Crystal	Space group	Functional	Result
Ge$_{3}$Sn	P-4m2, #115	AM05	unit-cell volume 104.2 Å³; number of formula units Z 1
Cs$_{2}$GaLuO$_{4}$	I-4, #82	r2SCANh	unit-cell volume 323.7 Å³; number of formula units Z 2; volume per atom 20.23 Å³
CuO$_{3}$Sn$_{2}$	Pmmn, #59	r2SCAN+D3(BJ)	unit-cell volume 169.5 Å³; number of formula units Z 2; volume per atom 14.12 Å³
InGeSb	R-3m	HSE03	unit-cell volume (hexagonal axes) 562.5 Å³; number of formula units Z 6; volume per atom 31.25 Å³
HfSi$_{4}$TaZr$_{2}$	Pmmm, #47	PET-OMAD-S (machine-learned potential)	unit-cell volume 135.0 Å³; number of formula units Z 1
I$_{3}$Rb$_{2}$Tl	Immm, #71	DFT (LDA)	unit-cell volume 518.3 Å³; number of formula units Z 2
BaAuP	P63/mmc	DFT (r2SCAN)	unit-cell volume 154.7 Å³; number of atoms in the cell 6
SnVZr	I4/mmm, #139	DFT-PBEsol	unit-cell volume 228.7 Å³; number of atoms in the cell 12
AlNi	Amm2, #38	DFT-PBEsol	unit-cell volume (12 atoms) 162.9 Å³
Cd$_{5}$Ga$_{2}$Se$_{8}$	I-4m2, #119	r2SCAN+rVV10	unit-cell volume (30 atoms) 807.9 Å³
full-Heusler InNi$_{2}$Ti	-	vdW-DF-cx	unit-cell volume 221.4 Å³; number of atoms in the cell 16; volume per atom 13.84 Å³
HfZrPd2Ge2	Pmn21	DFT-PBEsol	unit-cell volume 199.0 Å³; number of formula units Z 2
F$_{6}$Ni$_{3}$O$_{6}$Sb$_{4}$	I-43m, #217	DFT-PBE	unit-cell volume 547.2 Å³; number of formula units Z 2
Co$_{2}$PtSi$_{6}$	Immm, #71	DFT-PBE	unit-cell volume (18 atoms) 250.6 Å³
AgAlSe2	P63/mmc	DFT-PBEsol	unit-cell volume (Z = 2) 182.0 Å³
Ge$_{3}$S$_{2}$Te	P-3m1, #164	PET-MAD-S 1.6 (machine-learned potential)	unit-cell volume 132.7 Å³; number of atoms in the cell 6